Ca3Fe2N4 (space group Imm2, no. 44) by r2SCAN and HSE06 => band center of the strongest IR absorption 791 1/cm, intensity of the strongest IR band 2716 km/mol, total infrared intensity 6694 km/mol, highest LO frequency of the IR-active modes 870 1/cm
1L-WS2/NiSi2(111) by r2SCAN+rVV10 with HSE06 band edges (remark: this method failed a lab check: a barrier's change between two contacts, against spectra) => n-SBH 0.773 eV, p-SBH 1.29 eV